tetragonal Ga6NiCa [P4/mmm, no. 123]
functional: r²SCAN
resistivity from phonons at 300 K (in the basal plane): 11.57 μΩ cm
resistivity from phonons at 300 K (along c): 25.63 μΩ cm
electron-phonon coupling constant λ: 0.421
electrons' mean free path at 300 K: 10.89 nm

Ti4In2CO [P-3m1]
functional: r²SCAN
resistivity from phonons at 300 K (in the basal plane): 43.67 μΩ cm
resistivity from phonons at 300 K (along c): 269.8 μΩ cm
electron-phonon coupling constant λ: 0.657
electrons' mean free path at 300 K: 6.718 nm

trigonal NbTaSi3C5 [P3m1, no. 156]
functional: r²SCAN
resistivity from phonons at 300 K (in the basal plane): 122.1 μΩ cm
resistivity from phonons at 300 K (along c): 634.3 μΩ cm
electron-phonon coupling constant λ: 1.511
electrons' mean free path at 300 K: 1.870 nm

tetragonal AlGa2CuLa [I-4m2, no. 119]
functional: r²SCAN
resistivity from phonons at 300 K (in the basal plane): 16.60 μΩ cm
resistivity from phonons at 300 K (along c): 29.19 μΩ cm
electron-phonon coupling constant λ: 0.321
electrons' mean free path at 300 K: 11.22 nm

NiAs-type titanium arsenide, pressure: 6 GPa
functional: r²SCAN
resistivity from phonons at 300 K (in the basal plane): 43.73 μΩ cm
resistivity from phonons at 300 K (along c): 20.19 μΩ cm
electron-phonon coupling constant λ: 0.330
electrons' mean free path at 300 K: 4.274 nm

trigonal IrLaCa [P3m1, no. 156]
functional: GGA-PBEsol
remark: doubtful
resistivity from phonons at 300 K (in the basal plane): 60.28 μΩ cm
resistivity from phonons at 300 K (along c): 55.36 μΩ cm
electron-phonon coupling constant λ: 0.229
electrons' mean free path at 300 K: 10.23 nm

tetragonal MoB2 (molybdenum diboride) [I41/amd, no. 141]
functional: r²SCAN
resistivity from phonons at 300 K (in the basal plane): 27.02 μΩ cm
resistivity from phonons at 300 K (along c): 55.96 μΩ cm
electron-phonon coupling constant λ: 1.550
electrons' mean free path at 300 K: 2.134 nm
lab value: MoB2 (hexagonal, P6/mmm): resistivity 45 μΩ cm

rhombohedral InNi3Mg2 [R-3m, no. 166]
functional: r²SCAN
resistivity from phonons at 300 K (in the basal plane): 28.73 μΩ cm
resistivity from phonons at 300 K (along c): 13.15 μΩ cm
electron-phonon coupling constant λ: 0.243
electrons' mean free path at 300 K: 8.270 nm